| Crystal | Symmetry | observed | Method | Remark | Result |
|---|---|---|---|---|---|
| mcconnellite (CuCrO$_{2}$) | - | - | r²SCAN+U | with HSE06's ε∞ | highest phonon at Γ with LO-TO splitting 771 cm⁻¹ |
| Cs$_{2}$HfF$_{6}$ | P$\bar{3}$m1 | - | PBE+D3 | - | highest phonon at Γ with LO-TO splitting 560 cm⁻¹ |
| Na$_{2}$IrO$_{3}$ | C2/m | - | rVV10 | the same as without the splitting, since it is a metal in rVV10 | highest phonon at Γ with LO-TO splitting 511 cm⁻¹ |
| t-Na$_{3}$SbS$_{4}$ | - | - | r²SCAN+D3 | - | highest phonon at Γ with LO-TO splitting 406 cm⁻¹ |
| rock-salt AgBr | Fm$\bar{3}$m | zone-centre LO phonon = 17 meV (low temperature) | DFT-LDA | - | highest phonon at Γ with LO-TO splitting 132 cm⁻¹; LO phonon at Γ 132 cm⁻¹ |